Task: estimate the r²SCAN+D3(BJ) result for In2O (space group Pn-3m, #224).
Answer: cell volume 125.7 Å³ and number of atoms in the cell 6

Task: estimate the r2SCAN result for BaGaThTiN3 (space group Cmcm, #63).
Answer: unit-cell volume 506.0 Å³ and number of atoms in the cell 28

Q: What does SevenNet-l3i5 (machine-learned potential) give for ordered Sn0.5Ge0.25Si0.25O2 (space group Cmm2, #35)?
A: The unit cell volume (24 atoms) is 255.6 Å³.

Q: What does PBEsol give for ordered Sr1.5Ca0.5Bi3 (space group C2, #5)?
A: The volume of the conventional unit cell is 672.8 Å³ and the number of atoms in the cell is 20.

Task: estimate the PBEsol result for LaInNi2O6 (space group R3, #146).
Answer: cell volume V (hexagonal axes, Z = 3) 320.7 Å³

Q: What does SevenNet-l3i5 (machine-learned potential) give for BaAg2GeSe2S2 (space group Fmm2)?
A: The unit cell volume is 837.3 Å³ and the number of formula units Z is 4.

Q: What does PET-OMat-S (machine-learned potential) give for AgGaSiSe4 (space group I-4)?
A: The unit cell volume is 359.1 Å³, the number of formula units Z is 2 and the volume per atom is 25.65 Å³.

Task: estimate the r2SCAN result for Cs2Rb2AuBr3 (space group Cmmm, #65).
Answer: conventional cell volume 726.9 Å³, number of formula units Z 2 and volume per atom 45.43 Å³

Q: What does PBE give for CdHgZnS3 (space group Imm2, #44)?
A: The cell volume (12 atoms) is 292.9 Å³.

Task: estimate the PBEsol result for CaLaNi2O6 (space group Fm-3m, #225).
Answer: cell volume (40 atoms) 419.2 Å³ and volume per atom 10.48 Å³

Task: estimate the MS-B86bl result for VFe3 (space group Pm-3m, #221) (remark: doubtful).
Answer: conventional cell volume 47.04 Å³ and number of formula units Z 1

Q: What does PBEsol give for Ru2CoAl (space group P4/mmm, #123)?
A: The unit cell volume is 50.19 Å³ and the number of atoms in the cell is 4.

Task: estimate the rigid-ion Morse (force field) result for Zn4Si3GeO12 (space group P-1, #2).
Answer: conventional cell volume 174.8 Å³ and number of formula units Z 1

Q: What does r²SCAN+U give for ScWOF5 (space group I4/m, #87)?
A: The volume of the unit cell (Z = 4) is 501.8 Å³ and the volume per atom is 15.68 Å³.

Q: What does r2SCAN give for Ni3Cu2 (space group R-3m, #166)?
A: The volume of the conventional unit cell (hexagonal axes) is 162.8 Å³ and the number of formula units Z is 3.

Q: What does r2SCAN give for In2NbVO8 (space group I-4)?
A: The cell volume V is 270.7 Å³ and the number of atoms in the cell is 24.

Task: estimate the r2SCAN result for ScCo3B2 (space group P6/mmm, #191).
Answer: volume of the conventional unit cell (Z = 1) 60.14 Å³

Task: estimate the PBE result for InAg3O2 (space group R-3m).
Answer: unit-cell volume (hexagonal axes, 18 atoms) 360.8 Å³ and volume per atom 20.04 Å³

Q: What does r2SCAN give for BaIn6Sn (space group P4/mmm)?
A: The unit cell volume (8 atoms) is 242.2 Å³ and the volume per atom is 30.28 Å³.

Task: estimate the r2SCAN result for NaMgAlF6 (space group Imma, #74).
Answer: volume of the conventional unit cell 489.2 Å³ and number of atoms in the cell 36

Q: What does PBE0 give for Ba7Ca8Ni(O2)16 (space group P1, #1)?
A: The unit cell volume (Z = 1) is 711.8 Å³.

Task: estimate the r2SCAN result for Y2RuIr (space group Pmma).
Answer: unit cell volume (Z = 2) 179.0 Å³ and volume per atom 22.38 Å³

Q: What does r2SCAN give for TaNb5C6 (space group P-6)?
A: The unit cell volume is 146.6 Å³, the number of formula units Z is 1 and the volume per atom is 12.22 Å³.

Q: What does r2SCAN give for TaMnNi2Pt4 (space group I4/mmm)?
A: The cell volume (16 atoms) is 227.0 Å³.